Simulation summary

MoMnIrGe (F-43m)
functional: r2SCAN meta-GGA
ε_2^inter(3 eV): 24
ε_2^inter(5 eV): 12